antifluorite Mg₂Ge (Fm-3m, cubic) | LAK | cell volume V 260.2 Å³ | number of formula units Z 4 | volume per atom 21.68 Å³
ordered Ta₀.₅Nb₀.₅Co₃ (P4/mmm, tetragonal) | MACE-MPA-0 (machine-learned potential) | cell volume V 97.42 Å³ | number of atoms in the cell 8
Cd₄MnPd₅ (P4/mmm, tetragonal) | HSE06 (remark: not the ground state) | cell volume V 168.1 Å³ | number of formula units Z 1
KFe₄GaO₈ (P3, trigonal) | r2SCAN | cell volume V 168.4 Å³ | number of atoms in the cell 14 | volume per atom 12.03 Å³
Mn₅Co (P-62m, hexagonal) | r2SCAN | cell volume V (6 atoms) 61.75 Å³
La₅O₂NS₄ (C2/m, monoclinic) | r2SCAN | cell volume V 1066 Å³ | number of formula units Z 4 | volume per atom 22.20 Å³
Ge₄N₄SO (Cm, monoclinic) | HSE06 | cell volume V 291.1 Å³ | number of atoms in the cell 20 | volume per atom 14.55 Å³
CsRhSe₂ (R-3m, rhombohedral) | r2SCAN+rVV10 | cell volume V (hexagonal axes) 300.5 Å³ | number of atoms in the cell 12 | volume per atom 25.04 Å³
CsDyHgTe3 (Cmcm) | r2SCAN+rVV10 | cell volume V (24 atoms) 875.8 Å³
SrCu₂Sn₂Bi₄ (P2/m, monoclinic) | r2SCAN | cell volume V (Z = 8) 2023 Å³
Cu3Si (P63/mmc) | vdW-DF-cx | cell volume V 92.60 Å³ | number of formula units Z 2
CrS (P63/mmc) | MACE-MPA-0 (machine-learned potential) (remark: not the ground state) | cell volume V 57.07 Å³ | number of formula units Z 2 | volume per atom 14.27 Å³
NbAuPd (Cmme) | PBEsol (remark: doubtful: it relaxed to a cell whose proportions differ from the given one's by over 8%) | cell volume V 195.1 Å³ | number of atoms in the cell 12 | volume per atom 16.26 Å³
KTlCl₂ (R-3m, rhombohedral) | r2SCAN | cell volume V (hexagonal axes) 386.3 Å³ | number of atoms in the cell 12
Y₄Cu₇Be₂Si₇ (P1, triclinic) | PBE | cell volume V (20 atoms) 308.8 Å³
NbMoRhPt (Pmmm, orthorhombic) | r2SCAN | cell volume V 61.24 Å³ | number of formula units Z 1 | volume per atom 15.31 Å³
Ti₂InN (C2/m, monoclinic) | SG4 | cell volume V 112.5 Å³ | number of atoms in the cell 8 | volume per atom 14.07 Å³
Ba₂HfTaO₆ (Fm-3m, cubic) | PBEsol | cell volume V 556.4 Å³ | number of atoms in the cell 40 | volume per atom 13.91 Å³
Sb₂SSeTe (C2/m, monoclinic) | r2SCAN+D3(BJ) | cell volume V 562.0 Å³ | number of atoms in the cell 20
ordered Sn₀.₂₅Si₀.₆₂₅Ge₀.₁₂₅ (P3m1, trigonal) | PBE | cell volume V 195.8 Å³ | number of atoms in the cell 8
PtCuAu14 (Amm2) | r2SCAN | cell volume V 546.6 Å³ | number of formula units Z 2 | volume per atom 17.08 Å³
In₂TaNbO₈ (P2, monoclinic) | r2SCAN | cell volume V 145.1 Å³ | number of formula units Z 1
Mo2SSe2Te (P3m1) | rev-vdW-DF2 | cell volume V (6 atoms) 125.7 Å³
Si₃C (P-4m2, tetragonal) | r2SCAN | cell volume V (4 atoms) 58.73 Å³